Calculated properties

formula & space group & system & functional & remark & result & experiment \\
\hline
cubic cobalt diselenide & Pa$\bar{3}$, cubic & - & r²SCAN+D3 & - & unit-cell parameter a 5.842 Å & a = 5.859 Å \\
YCuGa$_{2}$ & R$\bar{3}$m, rhombohedral & - & r2SCAN & - & Y 4d orbital occupancy per atom 2.0; band center ε_4d − E$_{F}$ of occupied Y states -2.06 eV; Cu 3d orbital occupancy per atom 9.7; band center ε_3d − E$_{F}$ of occupied Cu states -3.50 eV; Ga 4s orbital occupancy per atom 1.1; band center ε_4s − E$_{F}$ of occupied Ga states -6.53 eV & - \\
La$_{8}$SiTe$_{4}$S$_{3}$ & R$\bar{3}$m, rhombohedral & - & r²SCAN+rVV10 & - & DOS(E$_{F}$) (with SOC) 0.47 per eV per atom & - \\
Si2N2O & Cc & - & PBEsol & - & formation energy per atom -1.67 eV per atom & Si2N2O (sinoite, Cmc21): formation enthalpy = -887.5 kJ/mol, or -1.84 eV/atom (298.15 K) \\
CdAl$_{4}$P$_{4}$S & R3m, rhombohedral & - & MACE-MPA-0 (machine-learned potential) & - & frequency of the lowest Γ-point optical mode (negative values denote imaginary frequencies) 45.90 1/cm & - \\
strontium orthostannate (Sr$_{2}$SnO$_{4}$) & Cmce, orthorhombic & at 5 GPa & SCAN+rVV10 & - & V/N 14.3 Å³/atom & - \\
Fe$_{2}$Pt$_{3}$Ni & C2/m, monoclinic & - & rVV10 & doubtful: it includes the strain energy of another functional's geometry & formation energy per atom -0.12 eV per atom & - \\
Cs$_{3}$Sm(PO$_{4}$)$_{2}$ & P$\bar{3}$m1, trigonal & - & r2SCAN & - & m$_{e}$* 0.68 mₑ & - \\
Cs$_{6}$GaBi$_{3}$ & P2$_{1}$/m, monoclinic & - & r²SCAN+rVV10 & - & gallium electric field gradient (V$_{zz}$) 12.1 ×10²¹ V/m²; electric field gradient asymmetry η at the gallium nucleus 0.16; absolute value of the nuclear quadrupole coupling constant of gallium 49.9 MHz; highest Ga NQR frequency 25.1 MHz & - \\
rutile stannic oxide & P4$_{2}$/mnm, tetragonal & - & AM05 & doubtful: it includes the strain energy of another functional's geometry & formation energy per atom -1.53 eV per atom & formation enthalpy = -577.6 kJ/mol (tetragonal, 298.15 K) \\
Nb$_{2}$Ni & I4/mcm, tetragonal & - & PBEsol & without LO-TO splitting & highest phonon wavenumber at q = 0 (without LO–TO splitting) 318 1/cm & - \\
AgAl$_{3}$As$_{2}$Se$_{2}$ & P$\bar{4}$m2, tetragonal & - & r2SCAN & - & static k value 9.2 & - \\
Ca$_{2}$CuZn & R3m, rhombohedral & - & r²SCAN+rVV10 & - & spectral reflectance R(λ) at 450 nm 66 %; spectral reflectance R(λ) at 550 nm 72 %; spectral reflectance R(λ) at 633 nm 76 %; spectral reflectance R(λ) at 650 nm 77 % & - \\
YScF$_{6}$ & Fm$\bar{3}$m, cubic & - & PBEsol & - & static k value 7.0 & - \\
Hf$_{24}$N$_{23}$ & P31m, trigonal & wavelength: 633, thickness: 10 & r2SCAN & - & CIELAB b* 10; metric chroma (C*) 10; solar absorption efficiency of a flat surface 29 %; visible light transmittance of a film 10 nm thick 38 %; hyperbolic window width ΔE 0.00 eV; reflectance difference between polarizations at 633 nm 12 points & - \\
ZnO(11$\bar{2}$0) [P6$_{3}$mc] covered by SnWO$_{4}$(010) [Pnna] & - & - & r²SCAN+rVV10 & - & ideal work of separation (W$_{sep}$) 0.852 J m⁻²; minimum interfacial distance 2.12 Å; interface dipole -0.710 eV & - \\
glassy As$_{0.05}$Se$_{0.1}$S$_{0.85}$ & - & - & r²SCAN+rVV10 & a learned potential made the glass & volumetric mass density 2.318 g cm⁻³; E-modulus 9.69 GPa; mean coordination number 2.05; bond length (mean) 2.118 Å; energy of formation ΔE$_{f}$ 0.0708 eV per atom & - \\
CaCuF5 & C2/c & - & r²SCAN+D3(BJ)-ATM & not the ground state & largest on-site spin moment 1.265 μ_B & - \\
HfZnGa & P$\bar{6}$m2, hexagonal & - & r2SCAN & - & real permittivity ε′ at 633 nm 5.7; imaginary part of the dielectric constant at a wavelength of 633 nm 19 & - \\
Ge(111) [Fd$\bar{3}$m] covered by Ca$_{4}$Sb$_{2}$O(001) [I4/mmm] & - & - & r²SCAN+rVV10 & - & ideal work of separation (W$_{sep}$) 1.04 J m⁻²; minimum interfacial distance 2.82 Å; interface dipole -1.61 eV & - \\
Zr2FeRh & Fm-3m & - & r2SCAN & - & net magnetization 0.27 μ_B/atom & - \\
InGa4As4P & Imm2 & - & LDA & - & hole conductivity effective mass (directional harmonic mean) 0.075 mₑ & - \\
stannous tungstate (SnWO$_{4}$) & P2$_{1}$/c, monoclinic & - & r2SCAN & - & ρ$_{calc}$ 6.94 g cm⁻³; atomisation energy per atom 5.76 eV per atom & - \\
Cu$_{3}$SbSe$_{3}$ (100) surface & Pnma, orthorhombic & - & r²SCAN+rVV10 & - & surface ionisation energy 5.03 eV & - \\